Calculated properties

Sr2La2O5 (space group Cmce), holes | HSE06+SOC | peak τ-scaled power factor σS²/τ at 300 K under the constraint abs(S) ≥ 100 μV K⁻¹ 10 ×10¹⁰ W/(m K² s)
AlNbO4 (space group P2/c), holes | r2SCAN+SOC | max. power factor/τ (T = 300 K) 22 ×10¹⁰ W/(m K² s) | max. power factor/τ (T = 600 K) 45 ×10¹⁰ W/(m K² s) | max. power factor/τ (T = 900 K) 53 ×10¹⁰ W/(m K² s)
Sr3Al2Sn2 (space group Immm), electrons | HSE06+SOC | max. power factor/τ (T = 300 K) 0.033 ×10¹⁰ W/(m K² s) | max. power factor/τ (T = 600 K) 0.23 ×10¹⁰ W/(m K² s) | max. power factor/τ (T = 900 K) 0.64 ×10¹⁰ W/(m K² s)
Nb$_{2}$Sr$_{2}$O$_{7}$ (space group #63), conduction electrons | HSE06+SOC | max. power factor/τ (T = 300 K) 4.1 ×10¹⁰ W/(m K² s) | max. power factor/τ (T = 600 K) 9.4 ×10¹⁰ W/(m K² s) | max. power factor/τ (T = 900 K) 20 ×10¹⁰ W/(m K² s)
HgCu$_{2}$SiTe$_{2}$Se$_{2}$ (space group #5), conduction electrons | HSE06+SOC | max. power factor/τ (T = 300 K) 4.1 ×10¹⁰ W/(m K² s) | max. power factor/τ (T = 600 K) 14 ×10¹⁰ W/(m K² s) | max. power factor/τ (T = 900 K) 26 ×10¹⁰ W/(m K² s)
Ge2SeS (space group Pmc21), holes | HSE06+SOC | peak τ-scaled power factor σS²/τ at 300 K under the constraint abs(S) ≥ 100 μV K⁻¹ 10 ×10¹⁰ W/(m K² s)
triclinic RuP$_{4}$, hole carriers | HSE06+SOC | max. power factor/τ (T = 300 K) 22 ×10¹⁰ W/(m K² s) | max. power factor/τ (T = 600 K) 42 ×10¹⁰ W/(m K² s) | max. power factor/τ (T = 900 K) 54 ×10¹⁰ W/(m K² s)
rock-salt SrO (space group Fm-3m), holes | r2SCAN+SOC | max. power factor/τ (T = 300 K) 55 ×10¹⁰ W/(m K² s) | max. power factor/τ (T = 600 K) 120 ×10¹⁰ W/(m K² s) | max. power factor/τ (T = 900 K) 160 ×10¹⁰ W/(m K² s)
MgCaBaTe$_{3}$ (space group #63), conduction electrons | HSE06+SOC | max. power factor/τ (T = 300 K) 3.0 ×10¹⁰ W/(m K² s) | max. power factor/τ (T = 600 K) 8.3 ×10¹⁰ W/(m K² s) | max. power factor/τ (T = 900 K) 15 ×10¹⁰ W/(m K² s)
TlDySe2 (space group R-3m), holes | r2SCAN+SOC | max. power factor/τ (T = 300 K) 2.4 ×10¹⁰ W/(m K² s) | max. power factor/τ (T = 600 K) 6.6 ×10¹⁰ W/(m K² s) | max. power factor/τ (T = 900 K) 12 ×10¹⁰ W/(m K² s)
SrCaO$_{4}$ (space group #12), hole carriers | r2SCAN+SOC | max. power factor/τ (T = 300 K) 23 ×10¹⁰ W/(m K² s) | max. power factor/τ (T = 600 K) 43 ×10¹⁰ W/(m K² s) | max. power factor/τ (T = 900 K) 52 ×10¹⁰ W/(m K² s)
chalcopyrite AlCuS$_{2}$, conduction electrons | r2SCAN+SOC | peak τ-scaled power factor σS²/τ at 300 K under the constraint abs(S) ≥ 100 μV K⁻¹ 7.8 ×10¹⁰ W/(m K² s)
C6H6KNaO7 (space group P-1), electrons | r2SCAN+SOC (remark: The electrons are so heavy that they may hop rather than move in bands, which the calculation assumes) | max. power factor/τ (T = 300 K) 2.9 ×10¹⁰ W/(m K² s) | max. power factor/τ (T = 600 K) 3.1 ×10¹⁰ W/(m K² s) | max. power factor/τ (T = 900 K) 3.6 ×10¹⁰ W/(m K² s)
Sr3In2O6 (space group I4/mmm), holes | r2SCAN+SOC | max. power factor/τ (T = 300 K) 9.3 ×10¹⁰ W/(m K² s) | max. power factor/τ (T = 600 K) 21 ×10¹⁰ W/(m K² s) | max. power factor/τ (T = 900 K) 36 ×10¹⁰ W/(m K² s)
WAl$_{2}$Sr$_{3}$O$_{9}$ (space group #164), hole carriers | HSE06+SOC | max. power factor/τ (T = 300 K) 21 ×10¹⁰ W/(m K² s) | max. power factor/τ (T = 600 K) 52 ×10¹⁰ W/(m K² s) | max. power factor/τ (T = 900 K) 71 ×10¹⁰ W/(m K² s)
AlGaSrS$_{4}$ (space group #125), conduction electrons | r2SCAN+SOC | max. power factor/τ (T = 300 K) 2.9 ×10¹⁰ W/(m K² s) | max. power factor/τ (T = 600 K) 12 ×10¹⁰ W/(m K² s) | max. power factor/τ (T = 900 K) 21 ×10¹⁰ W/(m K² s)
SnBaO$_{2}$ (space group #14), conduction electrons | r2SCAN+SOC | max. power factor/τ (T = 300 K) 5.6 ×10¹⁰ W/(m K² s) | max. power factor/τ (T = 600 K) 16 ×10¹⁰ W/(m K² s) | max. power factor/τ (T = 900 K) 28 ×10¹⁰ W/(m K² s)
ZnCu$_{2}$SiSe$_{3}$S (space group #8), conduction electrons | HSE06+SOC | peak τ-scaled power factor σS²/τ at 300 K under the constraint abs(S) ≥ 100 μV K⁻¹ 1.7 ×10¹⁰ W/(m K² s) | peak τ-scaled power factor σS²/τ at 600 K under the constraint abs(S) ≥ 100 μV K⁻¹ 5.4 ×10¹⁰ W/(m K² s)
ZnMgSi$_{2}$As$_{4}$ (space group #82), conduction electrons | r2SCAN+SOC | max. power factor/τ (T = 300 K) 14 ×10¹⁰ W/(m K² s) | max. power factor/τ (T = 600 K) 44 ×10¹⁰ W/(m K² s) | max. power factor/τ (T = 900 K) 82 ×10¹⁰ W/(m K² s)
PtMgBa$_{3}$O$_{6}$ (space group #167), conduction electrons | HSE06+SOC (remark: The electrons are so heavy that they may hop rather than move in bands, which the calculation assumes) | max. power factor/τ (T = 300 K) 12 ×10¹⁰ W/(m K² s) | max. power factor/τ (T = 600 K) 14 ×10¹⁰ W/(m K² s) | max. power factor/τ (T = 900 K) 13 ×10¹⁰ W/(m K² s)
InAgP$_{2}$Se$_{6}$ (space group #163), conduction electrons | r2SCAN+SOC (remark: The undoped crystal's own electrons and holes change the coefficient by 10 μV/K or more up to 10¹⁸ per cm³ at 900 K, and the second set's often at heavier doping and lower temperature too. Those values hang on the gap, and on giving electrons and holes the same relaxation time. r2SCAN usually makes a gap too narrow. HSE06 gives these bands a gap of 1.42 eV) | max. power factor/τ (T = 300 K) 2.5 ×10¹⁰ W/(m K² s) | max. power factor/τ (T = 600 K) 7.6 ×10¹⁰ W/(m K² s) | max. power factor/τ (T = 900 K) 12 ×10¹⁰ W/(m K² s)
Zn$_{2}$AgF$_{5}$ (space group #63), conduction electrons | r2SCAN+SOC | max. power factor/τ (T = 300 K) 2.9 ×10¹⁰ W/(m K² s) | max. power factor/τ (T = 600 K) 8.0 ×10¹⁰ W/(m K² s) | max. power factor/τ (T = 900 K) 15 ×10¹⁰ W/(m K² s)
elpasolite GaKRb$_{2}$F$_{6}$ (space group #225), conduction electrons | HSE06+SOC | max. power factor/τ (T = 300 K) 3.0 ×10¹⁰ W/(m K² s) | max. power factor/τ (T = 600 K) 8.3 ×10¹⁰ W/(m K² s) | max. power factor/τ (T = 900 K) 15 ×10¹⁰ W/(m K² s)
La$_{4}$Sr$_{3}$O$_{9}$ (space group #9), hole carriers | r2SCAN+SOC | max. power factor/τ (T = 300 K) 9.1 ×10¹⁰ W/(m K² s) | max. power factor/τ (T = 900 K) 13 ×10¹⁰ W/(m K² s)
rock-salt KBr (space group Fm-3m), electrons | HSE06+SOC | max. power factor/τ (T = 300 K) 2.5 ×10¹⁰ W/(m K² s) | max. power factor/τ (T = 600 K) 7.1 ×10¹⁰ W/(m K² s) | max. power factor/τ (T = 900 K) 13 ×10¹⁰ W/(m K² s)
Mg$_{2}$BaSe$_{3}$ (space group #71), conduction electrons | r2SCAN+SOC | max. power factor/τ (T = 300 K) 2.8 ×10¹⁰ W/(m K² s) | max. power factor/τ (T = 600 K) 7.6 ×10¹⁰ W/(m K² s) | max. power factor/τ (T = 900 K) 14 ×10¹⁰ W/(m K² s)
PtN$_{2}$S$_{2}$ (space group #12), conduction electrons | HSE06+SOC | max. power factor/τ (T = 300 K) 76 ×10¹⁰ W/(m K² s) | max. power factor/τ (T = 600 K) 120 ×10¹⁰ W/(m K² s) | max. power factor/τ (T = 900 K) 140 ×10¹⁰ W/(m K² s)
ZrLi$_{2}$F$_{6}$ (space group #162), conduction electrons | HSE06+SOC (remark: The electrons are so heavy that they may hop rather than move in bands, which the calculation assumes) | max. power factor/τ (T = 300 K) 13 ×10¹⁰ W/(m K² s) | max. power factor/τ (T = 600 K) 14 ×10¹⁰ W/(m K² s) | max. power factor/τ (T = 900 K) 12 ×10¹⁰ W/(m K² s)
Bi4GeS7 (space group Cm), holes | r2SCAN+SOC (remark: The undoped crystal's own electrons and holes change the coefficient by 10 μV/K or more up to 10¹⁹ per cm³ at 600 K and up to 10²⁰ at 900 K, and the second set's often at heavier doping and lower temperature too. Those values, of which some even have their sign reversed, hang on the gap, and on giving electrons and holes the same relaxation time. r2SCAN usually makes a gap too narrow. HSE06 gives these bands a gap of 0.56 eV) | max. power factor/τ (T = 300 K) 15 ×10¹⁰ W/(m K² s) | max. power factor/τ (T = 600 K) 24 ×10¹⁰ W/(m K² s) | max. power factor/τ (T = 900 K) 25 ×10¹⁰ W/(m K² s)
HoOF (space group R-3m), electrons | r2SCAN+SOC | max. power factor/τ (T = 300 K) 19 ×10¹⁰ W/(m K² s) | max. power factor/τ (T = 600 K) 35 ×10¹⁰ W/(m K² s) | max. power factor/τ (T = 900 K) 49 ×10¹⁰ W/(m K² s)
SnIn$_{2}$O$_{5}$ (space group #63), conduction electrons | HSE06+SOC | max. power factor/τ (T = 300 K) 2.0 ×10¹⁰ W/(m K² s) | max. power factor/τ (T = 600 K) 5.7 ×10¹⁰ W/(m K² s) | max. power factor/τ (T = 900 K) 10 ×10¹⁰ W/(m K² s)
MgSiAsP (space group #24), hole carriers | r2SCAN+SOC | max. power factor/τ (T = 300 K) 22 ×10¹⁰ W/(m K² s) | max. power factor/τ (T = 600 K) 46 ×10¹⁰ W/(m K² s) | max. power factor/τ (T = 900 K) 58 ×10¹⁰ W/(m K² s)